Calculated properties

## NaMg23ON7F24 [P4mm]
r2SCAN+rVV10 results
volume per atom: 10.6 Å^3/atom

## C15 PrMg2(100)/tetragonal BaO2(001) junction
r2SCAN+rVV10 results
shortest film–substrate distance: 1.93 Å
interfacial dipole energy: 1.20 eV

## RbLi2YCl6 [R-3]
r2SCAN+rVV10 results
CBM effective mass: 3.40 mₑ

## Ca5Cr3O13 [P1]
HSE06 hybrid DFT results
computed band gap: 1.26 eV